Ca4Bi2O (I4/mmm), Ca migration by the vacancy mechanism, charge: 2, path: the easiest that leads in all three directions
functional: r2SCAN+rVV10 on a learned potential's paths
migration energy for three-dimensional diffusion: 1.39 eV

Cu2MgSiSe4 (Pmn21), Cu migration by the interstitial mechanism, charge: 1, path: the easiest that leads in all three directions
functional: r2SCAN on a learned potential's paths
migration energy for three-dimensional diffusion: 0.32 eV